WC gives ZrNiGeSi (Pmn21) a unit cell volume of 119.5 Å³ and a number of atoms in the cell of 8. rVV10 predicts that PSCl (P3m1, #156) has a unit cell volume (3 atoms) of 63.00 Å³ and a volume per atom of 21.00 Å³. r2SCAN meta-GGA predicts that TcP2O6 (C2/c) has a volume of the unit cell of 931.7 Å³ and a number of atoms in the cell of 72. r2SCAN meta-GGA gives niobium nitride (I4_1md, #109) a volume of the conventional unit cell of 86.96 Å³ and a number of atoms in the cell of 8.